DFT results

Formula & Space group & System & Method & Remark & Result & measured \\
\hline
SiC & P3m1 & at 600 K & DFT (r2SCAN) & - & lattice thermal conductivity 150 W/(m K); isotopically pure lattice thermal conductivity 160 W/(m K); lattice thermal conductivity in 100 nm grains 64 W/(m K); lattice thermal diffusivity 45 mm²/s; isochoric heat capacity 3.33 MJ/(m³ K); heat capacity weighted anharmonic linewidth percent of frequency 0.37 & - \\
BaNiO₆SrW & #216 & for T = 300 K & r2SCAN+U & - & lattice thermal conductivity 2.2 W/(m K); isotopically pure lattice thermal conductivity 2.3 W/(m K); lattice thermal conductivity in 100 nm grains 2.1 W/(m K); lattice thermal diffusivity 0.86 mm²/s; isochoric heat capacity 2.60 MJ/(m³ K); heat capacity weighted anharmonic linewidth percent of frequency 3.8 & - \\
α-divanadium pentoxide & - & for T = 300 K & r2SCAN+rVV10 & - & lattice thermal conductivity (a) 11 W/(m K); lattice thermal conductivity (b) 6.5 W/(m K); lattice thermal conductivity (c) 3.9 W/(m K) & thermal conductivity = 4.4 W/(m K) (298 K) \\
BaCa₃Se₄ & #123 & for T = 300 K & r2SCAN+rVV10 & - & lattice thermal conductivity 4.0 W/(m K); isotopically pure lattice thermal conductivity 4.1 W/(m K); lattice thermal conductivity in 100 nm grains 2.6 W/(m K); lattice thermal diffusivity 2.9 mm²/s; isochoric heat capacity 1.39 MJ/(m³ K); heat capacity weighted anharmonic linewidth percent of frequency 4.3 & - \\
pseudobrookite-type O₅Sc₂Ti & - & for T = 600 K & DFT (r2SCAN) & - & lattice thermal conductivity (a) 4.8 W/(m K); lattice thermal conductivity (b) 4.2 W/(m K); lattice thermal conductivity (c) 4.7 W/(m K) & - \\
Bi₂F₁₂Mn & #1 & for T = 300 K & r2SCAN+U & - & lattice thermal conductivity 0.80 W/(m K); isotopically pure lattice thermal conductivity 0.80 W/(m K); lattice thermal conductivity in 100 nm grains 0.74 W/(m K); lattice thermal diffusivity 0.31 mm²/s; isochoric heat capacity 2.58 MJ/(m³ K); heat capacity weighted anharmonic linewidth percent of frequency 7.2 & - \\
O₆VY₃ & #148 & for T = 600 K & r2SCAN+U & - & lattice thermal conductivity (a) 2.7 W/(m K); lattice thermal conductivity (b) 2.7 W/(m K); lattice thermal conductivity (c) 2.5 W/(m K) & - \\
ClO₃SeTm & #62 & for T = 600 K & DFT (r2SCAN) & - & lattice thermal conductivity (a) 0.67 W/(m K); lattice thermal conductivity (b) 1.9 W/(m K); lattice thermal conductivity (c) 1.2 W/(m K) & - \\
FeN₃Sr₃ & #176 & for T = 300 K & DFT (r2SCAN) & metallic, and in good metals electrons carry most of the heat; the lattice part leaves out scattering by electrons, so may be too high & lattice thermal conductivity 4.8 W/(m K); isotopically pure lattice thermal conductivity 4.8 W/(m K); lattice thermal conductivity in 100 nm grains 2.8 W/(m K); lattice thermal diffusivity 2.6 mm²/s; isochoric heat capacity 1.85 MJ/(m³ K); heat capacity weighted anharmonic linewidth percent of frequency 2.3 & - \\
Al₂As₂CaO₇ & #155 & for T = 300 K & DFT (r2SCAN) & - & lattice thermal conductivity 5.7 W/(m K); isotopically pure lattice thermal conductivity 5.7 W/(m K); lattice thermal conductivity in 100 nm grains 4.2 W/(m K); lattice thermal diffusivity 2.8 mm²/s; isochoric heat capacity 2.06 MJ/(m³ K); heat capacity weighted anharmonic linewidth percent of frequency 1.7 & - \\
As₄Ca₅P₄ & #12 & for T = 600 K & DFT (r2SCAN) & - & lattice thermal conductivity (a) 1.5 W/(m K); lattice thermal conductivity (b) 1.6 W/(m K); lattice thermal conductivity (c) 1.8 W/(m K) & - \\
Ga₆O₁₄Sr₅ & #14 & for T = 300 K & DFT (r2SCAN) & - & lattice thermal conductivity (a) 1.6 W/(m K); lattice thermal conductivity (b) 1.6 W/(m K); lattice thermal conductivity (c) 1.1 W/(m K) & - \\
NdCrO3 & Pnma & at 300 K & r2SCAN+U & - & lattice thermal conductivity (a) 7.7 W/(m K); lattice thermal conductivity (b) 8.8 W/(m K); lattice thermal conductivity (c) 9.4 W/(m K) & - \\
NaSr3BiO6 & R-3c & at 600 K & DFT (r2SCAN) & - & lattice thermal conductivity (a) 1.9 W/(m K); lattice thermal conductivity (b) 1.9 W/(m K); lattice thermal conductivity (c) 2.1 W/(m K) & - \\
ClLaTe & #129 & for T = 300 K & r2SCAN+rVV10 & - & lattice thermal conductivity 4.2 W/(m K); isotopically pure lattice thermal conductivity 4.3 W/(m K); lattice thermal conductivity in 100 nm grains 3.3 W/(m K); lattice thermal diffusivity 3.0 mm²/s; isochoric heat capacity 1.41 MJ/(m³ K); heat capacity weighted anharmonic linewidth percent of frequency 1.6 & - \\
sodium persulphate & #2 & for T = 300 K & DFT (r2SCAN) & - & lattice thermal conductivity (c) 1.3 W/(m K) & - \\